Within r2SCAN meta-GGA, copper trifluoride (space group Im-3) is found to have a density of states within about 0.4 eV of the Fermi level of 0.356 states/eV per atom. Rh3Nb2Ta (space group P4/mmm) was studied in SevenNet-l3i5 (machine-learned potential), where its lowest optical phonon at the zone centre (negative if imaginary) equals 51.07 cm⁻¹.